## Ag1 Au6 V1 (P4/mmm)
DFT (r2SCAN) results
Drude plasma energy ħΩ_p: 2.84 eV
square root of the mean-square Fermi velocity: 2.85 ×10⁵ m/s
product of resistivity and mean free path: 18.8 ×10⁻¹⁶ Ω m²
ħω_p,min: 2.11 eV
largest intraband plasma frequency: 3.14 eV
ρλ product along the best axis: 15.2 ×10⁻¹⁶ Ω m²

## Al1 Li2 (C2/m)
DFT (PBEsol) results
DOS within ~0.2 eV of E_F: 0.307 states/eV per atom

## orthorhombic perovskite YScO₃(001)/orthorhombic Sb₂Se₃(100) interface
r2SCAN+rVV10 results
interface separation energy: 0.645 J/m^2
minimum interfacial distance: 2.10 Å
interface dipole potential step ΔV: -0.571 eV

## C3 Ir1 N3 Ra3 (P6₃/m)
DFT (r2SCAN) results
convex hull distance ΔE_hull: 0.0 meV atom⁻¹
cohesive energy: 5.55 eV atom⁻¹
density ρ: 6.80 g/cm^3
DFT+SOC formation energy: -0.676 eV atom⁻¹

## Ag1 La1 Y2 (P4mm)
DFT (r2SCAN) results
formation energy per atom: -0.12 eV atom⁻¹

## B33 ZrNi
DFT (r2SCAN) results
intrinsic resistivity at 300 K: 25.0 μΩ·cm
observed: ZrNi (amorphous): resistivity 184 μΩ cm (metallic glass)

## Al1 B1 Ca1 O4 (Ccc2)
DFT (r2SCAN) results
rms vibrational amplitude of Ca in the a direction at 298 K: 0.083 Å
root-mean-square displacement of calcium atoms along b at 298 K: 0.086 Å
rms displacement of Ca along c at 298 K: 0.093 Å
rms vibrational amplitude of Al in the a direction at 298 K: 0.083 Å
root-mean-square displacement of aluminum atoms along b at 298 K: 0.086 Å
rms displacement of Al along c at 298 K: 0.067 Å

## Co3 Ni1 Pd3 (I4mm)
DFT (PBEsol) results
calculated band gap: 0.00 eV